compound	symmetry	method	result
monoclinic CSi$_{11}$	C2, No. 5	r2SCAN	unit cell volume 434.1 Å³; number of atoms in the cell 24
monoclinic Bi$_3$Ag$_4$Li$_2$Rb$_6$Sb	Cm, No. 8	HSE06	volume of the conventional unit cell (32 atoms) 1185 Å³; volume per atom 37.04 Å³
monoclinic Ga$_2$PdSrSi	C2, No. 5	r2SCAN+SOC	cell volume V 193.6 Å³; number of formula units Z 2; volume per atom 19.36 Å³
orthorhombic Cr$_5$B$_6$	Cmmm, No. 65	r2SCAN	cell volume V (22 atoms) 178.6 Å³; volume per atom 8.120 Å³